First-principles data

ML WS2 covered by amorphous Al0.7Si0.3O1.65 / dielectric-dependent PBE0 (remark: a learned potential made the glass; this method failed its lab check) / calculated insulator gap: 7.866 eV